formula & space group & theory & conduction-band density of states effective mass [m₀] & electron effective mass in the lightest direction [m₀] & electron effective mass in the heaviest direction [m₀] & CB to CB+1 separation ΔE at the CBM k-point [eV] & density of states effective mass of holes mdh [m₀] & lowest hole effective mass in any crystal direction [m₀] \\
\hline
RbI2Cl & R3m & r²SCAN+rVV10 & 1.99 & 0.45 & 2.60 & 3.43 & 3.60 & 0.90 \\